{"compound": "Cd3Se2Te2Zn", "space_group": "P3m1", "method": "vdW-DF2", "volume of the unit cell [Å³]": 272.6, "number of formula units Z": 1}
{"compound": "monoclinic AsGe", "space_group": "C2/m", "method": "r2SCAN+rVV10", "volume of the unit cell [Å³]": 564.0, "number of atoms in the cell": 24}